Calculated properties

Formula, Space group, Case, Theory, Result
SbNO2F6, Cmmm, at 8 GPa, HSE06+BSE, ground-state direct-exciton binding energy 3.078 eV; lowest dipole-allowed exciton energy 4.897 eV; strong-absorption onset (α = 10 μm⁻¹) 5.225 eV; reflectance R at λ = 589 nm 5.532 %; index of refraction at 589 nm 1.615
Sr₃WO₆, C2/m, -, HSE06+BSE, ground-state direct-exciton binding energy 1.160 eV; lowest dipole-allowed exciton energy 4.012 eV; n at 589 nm including e–h interaction 2.144
Ca₂Ti₂SnO₈, C2/m, uniaxially strained by -3% along [001], HSE06+BSE, ground-state direct-exciton binding energy 1.130 eV; lowest dipole-allowed exciton energy 3.929 eV; n at 589 nm including e–h interaction 2.127
CsLiSeO4, F-43m, -, HSE06+BSE, ground-state direct-exciton binding energy 2.536 eV; lowest dipole-allowed exciton energy 5.217 eV; n at 589 nm including e–h interaction 1.628
CsMgInBr2Cl4, C2, -, HSE06+BSE, ground-state direct-exciton binding energy 1.572 eV; lowest dipole-allowed exciton energy 3.365 eV; n at 589 nm including e–h interaction 1.857
KHSO₃, P1̄, -, HSE06+BSE, ground-state direct-exciton binding energy 2.165 eV; lowest dipole-allowed exciton energy 4.511 eV; n at 589 nm including e–h interaction 1.716
NaGaCl₃Br, Cc, -, HSE06+BSE, ground-state direct-exciton binding energy 1.505 eV; n at 589 nm including e–h interaction 1.835
Si₂CN₄, Aea2, -, HSE06+BSE, ground-state direct-exciton binding energy 1.514 eV; n at 589 nm including e–h interaction 1.900